cubic YbPt₄Hg (F4̄3m, no. 216) was studied in r2SCAN meta-GGA, where its total magnetic moment per atom equals 0.1 μ_B/atom.

monoclinic SrLaTiN₃ (C2/c, no. 15) was studied in r2SCAN meta-GGA, where its modulus of elasticity in shear equals 52 GPa and its elastic modulus equals 134 GPa.

Within DFT-LDA, tetragonal BaMg₂Cu₂ (I4/mmm, no. 139) is found to have a DOS within ~0.2 eV of EF of 0.561 states/eV per atom.

Within r2SCAN meta-GGA, orthorhombic Sc₂ZrIr (Cmcm, no. 63) is found to have a volume-normalized absorption cross section of a small nanosphere in water (400–700 nm) of 17 μm²/μm³ and a volume-normalized absorption cross section of a small nanosphere in water (700–1350 nm) of 5.3 μm²/μm³.